DFT results

## triclinic C<sub>7</sub>H<sub>11</sub>Cl<sub>3</sub>O in P-1, #2
r²SCAN+rVV10 results
mean C Bader volume: 8.1 Å³
mean H Bader volume: 6.4 Å³
mean O Bader volume: 17.6 Å³
mean Cl Bader volume: 28.9 Å³

## trigonal LiYPt<sub>2</sub>Ga<sub>2</sub> in P-3m1, #164
r2SCAN results
bare conduction-electron plasma energy E<sub>p</sub>: 6.00 eV
lowest of the three principal unscreened plasma energies: 5.29 eV
lowest plasmon energy: 6.89 eV
plasmonic quality factor −ε<sub>1</sub>/ε<sub>2</sub> at 633 nm: 0.40
solar-weighted absorptance of an optically thick sample: 33 %
daylight transmission at 10 nm thickness: 35 %

## triclinic C<sub>4</sub>H<sub>10</sub>ClNO in P-1, #2
r²SCAN+rVV10 results
size of the N NMR quadrupolar coupling C<sub>Q</sub>: 1.29 MHz
highest N NQR frequency: 1.10 MHz
electric field gradient V<sub>zz</sub> at Cl: -2.45 ×10²¹ V/m²
Cl quadrupolar asymmetry parameter η<sub>Q</sub>: 0.70
size of the Cl NMR quadrupolar coupling C<sub>Q</sub>: 4.84 MHz
highest Cl NQR frequency: 2.61 MHz

## monoclinic UNp<sub>2</sub>HfN<sub>4</sub> in P2/m, #10
r2SCAN results
U 6d PDOS per atom integrated over occupied states: 2.0
E<sub>F</sub>-referenced center of mass of the occupied U 6d partial DOS: -3.75 eV
U 5f PDOS per atom integrated over occupied states: 2.7
E<sub>F</sub>-referenced center of mass of the occupied U 5f partial DOS: -1.47 eV
Np 6d PDOS per atom integrated over occupied states: 1.9
E<sub>F</sub>-referenced center of mass of the occupied Np 6d partial DOS: -3.10 eV